Calculated properties

| compound | space group | functional | remark | result |
|---|---|---|---|---|
| ZrSiGe₂ | P4̄m2 | LDA | - | unit cell volume 95.35 Å³; number of formula units Z 1 |
| CaLa₂Zn₃ intermetallic | P4/mmm | vdW-DF3-opt2 | - | unit-cell volume (Z = 1) 150.8 Å³ |
| Mg4TeSe3 | R3m | r2SCAN+rVV10 | - | cell volume V (hexagonal axes, 24 atoms) 666.2 Å³ |
| yttrium iridium hydride (YIrH₅) | Immm | r²SCAN | - | volume of the unit cell (Z = 2) 122.1 Å³ |
| NiCu₅ intermetallic | P4/mmm | MEAM (force field) | - | cell volume (6 atoms) 69.86 Å³ |
| Ge₃Cl₅F | Cm | r2SCAN+rVV10 | - | conventional cell volume (Z = 4) 932.8 Å³; volume per atom 25.91 Å³ |
| AcAlN2 | P21/c | r2SCAN+rVV10 | - | volume of the unit cell 248.2 Å³; number of formula units Z 4 |
| SrAgPb intermetallic | P6̄2m | vdW-DF2 | - | volume of the conventional unit cell (Z = 3) 288.2 Å³ |
| InGaSbBi | I2₁2₁2₁ | MACE-MPA-0 (machine-learned potential) | - | unit-cell volume 549.1 Å³; number of formula units Z 4 |
| Ga₄Se₃S | Cm | PET-OMAD-S+D3(BJ) (machine-learned potential) | - | volume of the conventional unit cell (16 atoms) 354.8 Å³; volume per atom 22.18 Å³ |
| hafnium titanium oxide (HfTi₃O₈) | Immm | PET-OMat-S (machine-learned potential) | - | cell volume V 268.7 Å³; number of formula units Z 2; volume per atom 11.19 Å³ |
| YFe2O5 | P21/c | r2SCAN+U | - | unit-cell volume (32 atoms) 359.7 Å³; volume per atom 11.24 Å³ |
| PbTiO3 | I4/mcm | PBE | - | cell volume 249.6 Å³; number of formula units Z 4 |
| VPt₄SSe₉ | P3m1 | rev-vdW-DF2 | - | unit cell volume 307.3 Å³; number of atoms in the cell 15 |
| Mg₂PI | R3m | PBE+D3(BJ) | - | unit cell volume (hexagonal axes) 348.5 Å³; number of formula units Z 3; volume per atom 29.04 Å³ |
| InBSF₄ | F4̄3m | SevenNet-0 (machine-learned potential) | - | unit-cell volume 383.9 Å³; number of atoms in the cell 28 |
| cobalt gallium oxide (CoGaO₃) | C2/m | r²SCAN | - | volume of the unit cell 194.4 Å³; number of atoms in the cell 20; volume per atom 9.720 Å³ |
| TiIr intermetallic | Cmmm | HSE06 | - | unit cell volume (Z = 4) 117.8 Å³ |
| Ca₉YCu₈O₁₆Cl₄ | Cmmm | r2SCAN+rVV10 | - | cell volume V (Z = 2) 991.8 Å³ |
| Cd4HgSTe4 | R3m | HISS | - | volume of the conventional unit cell (hexagonal axes) 980.1 Å³; number of formula units Z 3; volume per atom 32.67 Å³ |
| TiTaCo₄Pt₂ intermetallic | Pmm2 | r²SCAN | doubtful | unit cell volume (8 atoms) 104.2 Å³ |
| zinc beryllium sulfide (Zn₄BeS₅) | I4̄m2 | r2SCAN+rVV10 | - | unit cell volume 366.4 Å³; number of formula units Z 2 |
| AlGa3As2Sb2 | P1 | PET-OMat-S (machine-learned potential) | - | unit cell volume 215.9 Å³; number of atoms in the cell 8 |
| Cd₇Sn₂ intermetallic | P3̄1m | PBEsol | - | conventional cell volume (9 atoms) 202.7 Å³ |